DFT results

Q: What does HSE06+D3(BJ) give for SSe5Ti3 (space group P3m1)?
A: The cell volume V is 178.4 Å³ and the number of atoms in the cell is 9.

Task: estimate the r²SCAN+rVV10 result for Cd2ZnTe2S (space group Cmc21).
Answer: unit-cell volume (24 atoms) 689.0 Å³

Q: What does r²SCAN give for WPt4 (space group I4/m)?
A: The unit-cell volume (10 atoms) is 152.2 Å³ and the volume per atom is 15.22 Å³.

Q: What does GGA-PBEsol give for strontium aluminum tantalate (space group P4/mcc)?
A: The cell volume V (20 atoms) is 237.4 Å³ and the volume per atom is 11.87 Å³.

Q: What does r²SCAN give for MgPtSn (space group F-43m)?
A: The volume of the conventional unit cell (Z = 4) is 249.7 Å³ and the volume per atom is 20.81 Å³.

Q: What does PET-OMAD-S (machine-learned potential) give for gold diantimonide (space group Fm-3m)?
A: The unit cell volume (Z = 4) is 310.5 Å³.

Task: estimate the optB88-vdW result for GePdPt3Si3 (space group Pm).
Answer: volume of the unit cell 127.0 Å³, number of atoms in the cell 8 and volume per atom 15.87 Å³

Task: estimate the r²SCAN+D3(BJ) result for PtS2Se2Sn (space group P3m1).
Answer: cell volume (12 atoms) 270.9 Å³